Computed values

formula & space group & case & theory & remark & result \\
\hline
KO$_{2}$Sc & R3m, No. 160 & - & r2SCAN meta-GGA & - & wavenumber of the lowest-lying optical phonon at the Brillouin zone centre (negative if imaginary) 114.2 cm-1; average κ$_{L}$ at room temperature 10.58 W/m·K; 300 K lattice thermal conductivity (LTC) transverse to the c axis 12.58 W/m·K; c-axis phonon thermal conductivity κ$_{ph}$ at room temperature 6.577 W/m·K; direction-averaged lattice contribution to the thermal conductivity at room temperature with every element isotopically pure 10.66 W/m·K \\
AsTe & I4/mmm, No. 139 & - & HSE06 hybrid DFT & - & wavenumber of the lowest-lying optical phonon at the Brillouin zone centre (negative if imaginary) -32.06 cm-1 \\
chlorine (Cl) & Cmce, No. 64 & under 2 GPa & PET-OMAD-S+D3(BJ) (machine-learned potential) & - & wavenumber of the lowest-lying optical phonon at the Brillouin zone centre (negative if imaginary) 28.94 cm-1 \\
FeMn$_{4}$Ni$_{4}$ & I4/mmm, No. 139 & - & PET-OMat-S (machine-learned potential) & not the ground state & wavenumber of the lowest-lying optical phonon at the Brillouin zone centre (negative if imaginary) 161.9 cm-1 \\
Ga$_{3}$Ni$_{2}$Pt & P4/mmm, No. 123 & - & PET-OMat-S (machine-learned potential) & - & wavenumber of the lowest-lying optical phonon at the Brillouin zone centre (negative if imaginary) 40.27 cm-1 \\
Hf$_{2}$SSe$_{5}$Zr & P3m1, No. 156 & -1.5% [11$\bar{2}$0] uniaxial strain, lateral dimensions fixed & rVV10 & - & wavenumber of the lowest-lying optical phonon at the Brillouin zone centre (negative if imaginary) 18.56 cm-1 \\
LiRhF4 & Cmmm & - & SG4 & - & wavenumber of the lowest-lying optical phonon at the Brillouin zone centre (negative if imaginary) 55.96 cm-1 \\
cubic manganese hexafluorozirconate & - & biaxial ε$_{∥}$ = -1%, (001) plane & PBE0 & - & wavenumber of the lowest-lying optical phonon at the Brillouin zone centre (negative if imaginary) -45.63 cm-1 \\
B19 PtTi & Pmma, No. 51 & biaxial ε$_{∥}$ = -2%, (001) plane & r2SCAN meta-GGA & - & wavenumber of the lowest-lying optical phonon at the Brillouin zone centre (negative if imaginary) 72.06 cm-1 \\
CaMgAsH & P4/nmm & - & r2SCAN meta-GGA & - & wavenumber of the lowest-lying optical phonon at the Brillouin zone centre (negative if imaginary) 80.86 cm-1 \\
Mo4N3 & I4/mmm & - & PET-OMat-S (machine-learned potential) & - & wavenumber of the lowest-lying optical phonon at the Brillouin zone centre (negative if imaginary) -220.1 cm-1 \\
Co$_{2}$SiSn$_{2}$ & P$\bar{3}$m1, No. 164 & - & MACE-MPA-0 (machine-learned potential) & - & wavenumber of the lowest-lying optical phonon at the Brillouin zone centre (negative if imaginary) 89.43 cm-1 \\